Calculated properties

| compound | space group | method | remark | result |
|---|---|---|---|---|
| CGe2O6 | C222, #21 | PET-OMat-S+D3(BJ) (machine-learned potential) | - | cell volume (18 atoms) 237.4 Å³ |
| Al4B7Cd | P-3m1, #164 | r2SCAN | - | cell volume (Z = 2) 238.6 Å³; volume per atom 9.940 Å³ |
| ordered PbZr0.2Ti0.8O3 | Cmm2, #35 | r2SCAN | - | cell volume (50 atoms) 669.5 Å³; volume per atom 13.39 Å³ |
| ordered CdS0.25Se0.5Te0.25 | Pmm2, #25 | PBEsol | - | cell volume (8 atoms) 229.0 Å³; volume per atom 28.63 Å³ |
| Cd2S3Zn | Cmc21, #36 | r2SCAN | - | cell volume (Z = 4) 559.4 Å³ |
| CuBe2B | Fm-3m | r2SCANh | - | cell volume 129.8 Å³; number of atoms in the cell 16 |
| EuGaSi | P63/mmc | r2SCAN | - | cell volume 132.4 Å³; number of formula units Z 2; volume per atom 22.07 Å³ |
| AsSiTe2Ti2 | P-4m2, #115 | LDA | - | cell volume (6 atoms) 116.9 Å³ |
| K3AuPo2 | R-3c | r2SCAN+rVV10 | - | cell volume (hexagonal axes) 1529 Å³; number of atoms in the cell 36 |
| Hf6TeSe3 | Amm2 | r2SCAN+rVV10 | - | cell volume 444.9 Å³; number of formula units Z 2 |
| W2RhCuAl8 | P312 | MS-B86bl | - | cell volume 177.7 Å³; number of atoms in the cell 12 |
| BPd7Pr | P4/nmm, #129 | r2SCAN+rVV10 | - | cell volume 279.0 Å³; number of formula units Z 2; volume per atom 15.50 Å³ |
| Ca6Rh2Sn | Immm, #71 | r2SCAN | - | cell volume 1004 Å³; number of formula units Z 4 |
| ordered KBaAs0.25P0.75 | P-43m, #215 | MACE-MPA-0 (machine-learned potential) | - | cell volume (12 atoms) 448.5 Å³ |
| Cl5Cs2OSb | I4mm, #107 | PBEsol | - | cell volume (18 atoms) 529.4 Å³ |
| CaGe2Zn4 | P2/m, #10 | r2SCAN | - | cell volume 124.0 Å³; number of formula units Z 1 |
| H4Li2Pt | I4/mmm, #139 | SevenNet-0 (machine-learned potential) | doubtful: it relaxed to a cell whose proportions differ from the given one's by over 8% | cell volume 149.1 Å³; number of formula units Z 2; volume per atom 10.65 Å³ |
| Ge2In2STe4 | Cm, #8 | LDA | - | cell volume (Z = 2) 482.1 Å³ |
| O2Sn3 | R-3m, #166 | r2SCAN+rVV10 | - | cell volume (hexagonal axes) 300.8 Å³; number of formula units Z 3; volume per atom 20.05 Å³ |
| Bi4GeSe7 | P-3m1, #164 | r2SCAN+D4 | - | cell volume 338.6 Å³; number of formula units Z 1 |
| chalcopyrite AgGaS2 | I-42d | r2SCAN | - | cell volume (Z = 4) 343.9 Å³ |
| MoO2 | I4/m, #87 | PET-OMat-S (machine-learned potential) | - | cell volume (24 atoms) 361.0 Å³ |
| HfPt2Sc2 | P-3m1, #164 | LDA | - | cell volume (5 atoms) 97.26 Å³ |
| NbZrS2Te2 | Cm | r2SCAN+D3(BJ) | - | cell volume 299.9 Å³; number of formula units Z 2; volume per atom 24.99 Å³ |